Formula; Space group; Functional; Remark; Result
Ti2BiAs; No. 194; r2SCAN meta-GGA; -; unit cell volume (8 atoms) 159.4 Å³
Mg2Sb2SeS3I2; No. 8; r²SCAN+SOC; -; unit cell volume (Z = 2) 528.1 Å³
IrCo; No. 166; DFT (PBEsol); -; conventional cell volume (hexagonal axes, 12 atoms) 150.2 Å³
In4AlSb5; No. 119; revTPSS; -; "conventional cell volume 677.7 Å³; number of formula units Z 2"
Ag2HfS3; No. 157; r²SCAN+rVV10; -; unit cell volume (Z = 2) 252.6 Å³
SrTbAl4; No. 51; r2SCAN meta-GGA; -; volume of the unit cell (12 atoms) 259.2 Å³
MgSb4Se7; No. 12; r²SCAN+rVV10; -; "unit-cell volume 646.1 Å³; number of formula units Z 2"
SrGa2Al4; Cmmm; HSE06 hybrid DFT; -; "unit cell volume (14 atoms) 280.4 Å³; volume per atom 20.03 Å³"
Mn2Zn6Ga; No. 69; r2SCAN meta-GGA; -; "conventional cell volume 507.6 Å³; number of formula units Z 4; volume per atom 14.10 Å³"
TaTi2C2Si; No. 187; DFT-LDA; -; "conventional cell volume (12 atoms) 141.4 Å³; volume per atom 11.78 Å³"
Zr2Zn3In3; Pmmm; r2SCAN meta-GGA; -; "unit-cell volume (Z = 1) 152.5 Å³; volume per atom 19.06 Å³"
CeCr2IO8; No. 65; r2SCAN meta-GGA; -; "volume of the unit cell 285.8 Å³; number of formula units Z 2"
AlCrF5; No. 65; r²SCAN+U; -; unit cell volume (28 atoms) 404.6 Å³
CrFe5Ni; No. 160; r2SCAN meta-GGA; doubtful; "unit cell volume (hexagonal axes) 249.0 Å³; number of formula units Z 3"
Zr6Al3CN2; C2/m; HSE06 hybrid DFT; -; "volume of the conventional unit cell 396.1 Å³; number of formula units Z 2"
MgHgZnSe3; No. 156; r²SCANh; -; volume of the unit cell (Z = 1) 155.9 Å³
In2NP; No. 156; DFT-LDA; -; "unit-cell volume 79.71 Å³; number of formula units Z 1"
SnV4Se8; No. 12; r2SCAN meta-GGA; -; "cell volume 593.8 Å³; number of atoms in the cell 26"
Ag8Zn4In; No. 12; r2SCAN meta-GGA; -; unit cell volume (26 atoms) 432.6 Å³
Zr2HfIn3; No. 123; PET-OMAD-S (machine-learned potential); -; "cell volume V 126.3 Å³; number of formula units Z 1"
EuB6; No. 221; vdW-DF2; -; "cell volume V (7 atoms) 73.50 Å³; volume per atom 10.50 Å³"
WCo8; No. 139; DFT (PBEsol); -; volume of the unit cell (Z = 2) 193.9 Å³
CsKAgSeCl; No. 36; r²SCAN+rVV10; -; "volume of the conventional unit cell 639.8 Å³; number of formula units Z 4; volume per atom 31.99 Å³"
KUCu2P2; P-3m1; DFT (PBE); -; "unit cell volume 123.0 Å³; number of formula units Z 1; volume per atom 20.50 Å³"
V; Im-3m; CHGNet 0.3.0 (machine-learned potential); -; unit-cell volume (2 atoms) 26.90 Å³
SrPd2SiAs; I4mm; DFT (PBEsol); -; "unit cell volume (10 atoms) 185.3 Å³; volume per atom 18.53 Å³"
CaSn2Te3; P-3m1; HSE06 hybrid DFT; -; "volume of the unit cell (Z = 1) 195.9 Å³; volume per atom 32.65 Å³"
WPt3; No. 123; DFT (PBEsol); -; "unit-cell volume 60.24 Å³; number of formula units Z 1; volume per atom 15.06 Å³"
Y2CuAgSe4; No. 6; MACE-MPA-0 (machine-learned potential); -; volume of the unit cell (Z = 1) 202.3 Å³
HfZr2N; Immm; r2SCAN meta-GGA; -; "unit cell volume 144.9 Å³; number of formula units Z 2; volume per atom 18.12 Å³"
ScTiSn; P4/nmm; r2SCAN meta-GGA; -; "cell volume (6 atoms) 129.8 Å³; volume per atom 21.64 Å³"
TiClI3; P63mc; HSE06+D3; -; unit cell volume (Z = 2) 448.9 Å³